Calculated properties

r²SCAN gives Y<sub>2</sub>Ag<sub>2</sub>SeS<sub>3</sub> (#8) (remark: signs depend on the cell's orientation) an optical-phonon contribution to the Pockels tensor element r<sub>33</sub> of 1.07 pm/V, an optical-phonon contribution to the Pockels tensor element r<sub>51</sub> of 0.93 pm/V, an optical-phonon contribution to the Pockels tensor element r<sub>11</sub> of 0.43 pm/V, an optical-phonon contribution to the Pockels tensor element r<sub>13</sub> of 0.84 pm/V, an optical-phonon contribution to the Pockels tensor element r<sub>53</sub> of -0.20 pm/V and an optical-phonon contribution to the Pockels tensor element r<sub>42</sub> of -0.80 pm/V.